First-principles data

crystal; space group; theory; remark; result
monoclinic AgCdGaTe3; Cc; DFT (PBEsol); doubtful: it relaxed to a cell whose proportions differ from the given one's by over 8%; "conventional cell volume 748.2 Å³; number of formula units Z 4"
monoclinic Rb2BaCd2Se4; C2/m; r2SCAN meta-GGA; -; "conventional cell volume (Z = 2) 614.2 Å³; volume per atom 34.12 Å³"
trigonal Hf2Zr2CN3; P3m1; HISS; -; "conventional cell volume 95.29 Å³; number of atoms in the cell 8; volume per atom 11.91 Å³"
monoclinic Ca2Ni3O8; C2/m; SevenNet-0 (machine-learned potential); -; conventional cell volume (Z = 2) 299.6 Å³
CsBiTe2; R3m; rMS-RPBEl; -; "conventional cell volume (hexagonal axes) 515.2 Å³; number of formula units Z 3; volume per atom 42.93 Å³"
Pd5AgBi; P4/mmm; r2SCAN meta-GGA; -; "conventional cell volume 123.3 Å³; number of atoms in the cell 7; volume per atom 17.61 Å³"
MnNi2Bi3S6; C2/m; MACE-MPA-0 (machine-learned potential); -; conventional cell volume (Z = 2) 515.2 Å³
Ge2BiSb3Se8; Cm; rev-vdW-DF2; -; "conventional cell volume (Z = 2) 736.6 Å³; volume per atom 26.31 Å³"